Computed values

| Crystal | Symmetry | Functional | Cohesive energy by AFQMC [eV per atom] | Share of the cohesive energy that comes from correlation [%] |
|---|---|---|---|---|
| BeZnGe$_2$N$_4$ | I-42m, #121 | AFQMC on cohesion (with the RPA's size correction) | 4.58 | 45.8 |
| CuSrSeF | P4/nmm, #129 | AFQMC on cohesion (with the RPA's size correction) | 4.422 | 33 |